DFT results

With DFT (PBEsol), we obtain for neutral interstitial N (Nᵢ) in Co1 Ge1 Mn2 [P4/mmm] (32-atom cell, from the pure elements) an energy of formation of -1.34 eV.

Calculations on a neutral Y-on-Te antisite in Y6RhTe2 [P31m] (27-atom cell, from the pure elements) with PET-MAD-S 1.6 (machine-learned potential) yield an energy of formation of 3.99 eV.

With BLYP, we obtain for a neutral Zn vacancy (V_Zn) (next to 4 Al and 8 Zn) in Al1 Zn7 [C2/m] (32-atom cell, Al-rich) (remark: doubtful) an energy of formation of 0.11 eV.

With optB88-vdW, we obtain for a neutral Ba vacancy (V_Ba) in Ba1 Ni2 Sb1 Sn1 [P4/nmm] (30-atom cell, from the pure elements) (remark: doubtful: it includes the strain energy of another functional's geometry) an energy of formation of 3.09 eV.

With DFT (r2SCAN), we obtain for a neutral S vacancy in Nd2GeS [C2/c] (S-rich) an energy of formation of 5.08 eV.

With DFT (r2SCAN), we obtain for a neutral Se vacancy (V_Se) (4-fold site) in Cs1 Ga1 Se2 [C2] (32-atom cell, from the pure elements) an energy of formation of 2.58 eV.

Calculations on a neutral In antisite on the P site (In_P) in As2 In4 P1 Sb1 [P4̄2m] (32-atom cell, from the pure elements) with PET-OMat-S (machine-learned potential) yield an energy of formation of 1.53 eV.

With r2SCAN+SOC, we obtain for a neutral Si vacancy (V_Si) in Al3 Si1 Sr1 [I4mm] (45-atom cell, from the pure elements) (remark: doubtful: it includes the strain energy of another functional's geometry) an energy of formation of 1.02 eV.

Calculations on a neutral Ag antisite on the Al site (Ag_Al) (site 4 of 4) in Ag1 Al4 Cu1 [P3m1] (24-atom cell, from the pure elements) with DFT (PBEsol) yield an energy of formation of 0.04 eV.

Calculations on a neutral Sb antisite on the Al site (Sb_Al) in Al1 Ga2 In1 Sb4 [I4̄] (32-atom cell, from the pure elements) with PET-MAD-S 1.6 (machine-learned potential) yield an energy of formation of 1.60 eV.

Calculations on a neutral C vacancy (V_C) in Pb₄(CO₃)Cl₆·H₂O [P2₁/m] (C-rich) with r2SCAN+rVV10 yield an energy of formation of 5.96 eV.

Calculations on a neutral Er vacancy (V_Er) in Er1 Pt2 Si2 [P4/nmm] (Er-rich) with DFT (r2SCAN) yield an energy of formation of 4.27 eV.

Calculations on a neutral Ga antisite on the In site (Ga_In) (site 1 of 4) in As4 Ga1 In4 Sb1 [Imm2] (30-atom cell, from the pure elements) with PET-OMat-S+D3(BJ) (machine-learned potential) yield an energy of formation of -0.18 eV.

With DFT (r2SCAN), we obtain for neutral interstitial Li (Liᵢ) in Ga4 N3 P1 [Pmn2₁] (32-atom cell, from the pure elements) an energy of formation of 1.65 eV.

With rVV10, we obtain for a neutral Se antisite on the Pb site (Se_Pb) in Br1 H1 Pb1 Se1 [C2/m] (24-atom cell, from the pure elements) an energy of formation of 1.72 eV.

With DFT (r2SCAN), we obtain for a neutral La vacancy in LaRu2Al2B [P4/mmm] (La-rich) an energy of formation of 4.19 eV.

With PET-MAD-S 1.6 (machine-learned potential), we obtain for a neutral Ti vacancy (V_Ti) (site 3 of 3) in N5 Nb1 Ti3 Zr1 [R3m] (40-atom cell, from the pure elements) (remark: doubtful: the cells may differ in a second way, such as a distortion that only some of them made, so their differences needn't come from the stated change) an energy of formation of 2.83 eV.

Calculations on a neutral O vacancy (V_O) in ordered Hf₀.₂₅Zr₀.₇₅O₂ [P1] (site 1a at 0.81 0.75 0.3, O-rich) with DFT (r2SCAN) yield an energy of formation of 6.32 eV.

Calculations on a neutral Cd antisite on the Hg site (Cd_Hg) in Cd2 Hg1 Mg3 Te6 [P3m1] (48-atom cell, from the pure elements) with DFT (r2SCAN) yield an energy of formation of -0.75 eV.

Calculations on a neutral Ge vacancy (V_Ge) in Ge3 Y2 Zn6 [P31m] (33-atom cell, from the pure elements) with DFT (r2SCAN) yield an energy of formation of 1.45 eV.

Calculations on a neutral Mg antisite on the Ba site (Mg_Ba) in Al3 Ba2 Ga4 Mg1 [P4̄m2] (30-atom cell, from the pure elements) with hybrid DFT (HSE06) (remark: doubtful: it includes the strain energy of another functional's geometry) yield an energy of formation of 2.50 eV.

Calculations on a neutral Al-on-Ta antisite in TaRu5Al4 [P4/mmm] (40-atom cell, from the pure elements) with MACE-MPA-0 (machine-learned potential) yield an energy of formation of -0.60 eV.

With DFT (PBEsol), we obtain for a neutral Ni vacancy (V_Ni) in Ni1 Pd2 Sc4 Zn1 [R3̄m] (32-atom cell, from the pure elements) an energy of formation of 1.33 eV.

Calculations on a neutral O vacancy (V_O) in Co1 Nb1 O4 [C2/m] (O-rich) with r2SCAN+rVV10 yield an energy of formation of 4.06 eV.

Calculations on a neutral He interstitial in FeTeSe [P2/m] (24-atom cell, from the pure elements) with MACE-MPA-0+D3(BJ) (machine-learned potential) yield an energy of formation of 0.80 eV.

With rVV10, we obtain for a neutral Hf vacancy (V_Hf) (site 1 of 3) in Hf3 Se9 Te1 Ti2 [P3m1] (45-atom cell, from the pure elements) an energy of formation of 6.42 eV.

With DFT (r2SCAN), we obtain for a neutral Sb vacancy in NiAs-type CoSb [P63/mmc] (Sb-rich) (remark: ends as Co on Sb's site beside a vacancy of Co) an energy of formation of 2.50 eV.

With PET-OMat-S (machine-learned potential), we obtain for a neutral Se antisite on the Sn site (Se_Sn) in a sheet of Se6 Sn2 Zr1 (36-atom cell, from the pure elements) an energy of formation of 1.51 eV.

Calculations on a neutral Mg vacancy (V_Mg) in Mg1 Na2 Se4 Zr1 [P2/m] (32-atom cell, from the pure elements) with DFT (r2SCAN) yield an energy of formation of 5.07 eV.

Calculations on neutral interstitial Cu (Cuᵢ) in C5 Ge2 Si5 Sn2 [R3m] (42-atom cell, from the pure elements) with SevenNet-l3i5 (machine-learned potential) yield an energy of formation of 1.43 eV.

Calculations on a neutral Mg vacancy (site 3 of 3) in Mg3CdZn3O7 [Cm] (28-atom cell, from the pure elements) with hybrid DFT (HSE06) (remark: doubtful: it includes the strain energy of another functional's geometry) yield an energy of formation of 9.08 eV.

Calculations on a neutral Ta vacancy (V_Ta) in Pt1 Ta1 [P4/nmm] (32-atom cell, Pt-rich) with hybrid DFT (HSE06) (remark: doubtful: it includes the strain energy of another functional's geometry) yield an energy of formation of 2.80 eV.